Simulation summary

When Zn3Sn2O7 (#36) (at 300 K) is calculated with r²SCAN, the heat-carrier mean free path (median) is 83 nm, the median group velocity of heat-carrying phonons is 3.1 km/s and the thermal-conductivity-weighted median phonon lifetime is 22 ps.
When Cs2LaYSe4 (#10) is calculated with r2SCAN+rVV10, the mean atoms-in-molecules (AIM) basin volume for Cs is 38.0 Å3, the mean atoms-in-molecules (AIM) basin volume for La is 22.2 Å3, the mean atoms-in-molecules (AIM) basin volume for Y is 15.8 Å3 and the mean atoms-in-molecules (AIM) basin volume for Se is 39.2 Å3.
We ran PBEsol on MgPb2SnTe4 (#10) and found that its softest optical mode frequency at q = 0 (negative if unstable) is 29.49 cm^-1.
We ran r²SCAN on Rb4CmF10 (#2) and found that its absolute local spin moment on curium including SOC is 4.72 μ_B.
When Al3BAs4 (#25) (on the lattice of Al3BP4) is calculated with M05, the calculated band-gap energy is 2.14 eV.
When Al2(HPO3)3 (#176) is calculated with r²SCAN, the magnitude of the H quadrupole coupling constant is 0.124 MHz, the maximum hydrogen nuclear quadrupole resonance (NQR) frequency is 0.093 MHz, the EFG Vzz (P) is -3.04 ×10²¹ V/m² and the EFG asymmetry parameter η at the P site is 0.51.
When MgHfV2O6 (P1) is calculated with r2SCAN+U and HSE06, the clamped-ion dielectric permittivity ε(∞) is 4.44, the ε0 − ε∞ is 10.2, the optical index n is 2.11, the birefringence is 0.067, the below-gap reflectance is 0.127 and the αe is 13.7 Å³ per formula unit.
We ran r2SCAN+U on NiV3O8 (#5) and found that its effective mass mn* for electrons 12° away from [10−1] is 25 mₑ, its electron effective mass along b is 26 mₑ and its effective mass mn* for electrons 16° away from [101] is 47 mₑ.